Computed values

compound & symmetry & theory & result \\
\hline
In$_2$Hf$_6$N & #164 & DFT-r2SCAN & In quadrupolar coupling constant C$_Q$ (absolute value) 7.02 MHz; highest nuclear quadrupole resonance frequency of indium 1.17 MHz; electric field gradient V$_{zz}$ at N -0.61 ×10²¹ V/m²; asymmetry parameter η of the N EFG tensor 0.00; N quadrupolar coupling constant C$_Q$ (absolute value) 0.299 MHz; highest nuclear quadrupole resonance frequency of nitrogen 0.224 MHz \\
Bi$_2$GeO$_5$ & #36 & DFT-r2SCAN & Ge quadrupolar coupling constant C$_Q$ (absolute value) 49.5 MHz; highest nuclear quadrupole resonance frequency of germanium 8.04 MHz \\
Cs$_5$Sb$_2$Br$_2$ & #64 & r2SCAN+rVV10 & Br quadrupolar coupling constant C$_Q$ (absolute value) 3.78 MHz; highest nuclear quadrupole resonance frequency of bromine 1.95 MHz \\
Sn$_3$CuPd$_4$Sr$_2$ & #115 & DFT-r2SCAN & Cu quadrupolar coupling constant C$_Q$ (absolute value) 9.04 MHz; highest nuclear quadrupole resonance frequency of copper 4.52 MHz \\